First-principles data

Calculations on NH4(HF)3F (R3c) with r2SCAN+rVV10 yield an energy above hull (E_hull) of 0.0 meV/atom, an atomization energy per atom of 3.42 eV atom⁻¹ and a calculated density of 1.66 g/cc.

With r2SCAN+rVV10, we obtain for C2/c SnNb2O6(100) on Fm-3m ZrO2(110) a work of separation (WoS) of 0.862 J m-2, a minimum distance across the interface d_min of 2.08 angstrom and an interface dipole potential of 0.682 eV.

With r2SCAN + SOC, we obtain for holes in Li2CaSiO4 (I-42m) a thermopower S with 1e+18 carriers/cm³ at 900 K of 848 uV/K, a thermopower S with 1e+19 carriers/cm³ at 900 K of 649 uV/K, a thermopower S with 1e+20 carriers/cm³ at 900 K of 452 uV/K and a thermopower S with 1e+21 carriers/cm³ at 900 K of 263 uV/K.

Calculations on Ca2RhZn3Ge4 (P-4m2, No. 115) with r2SCAN yield an ε″ (interband, 3 eV) of 12 and an ε″ (interband, 5 eV) of 8.3.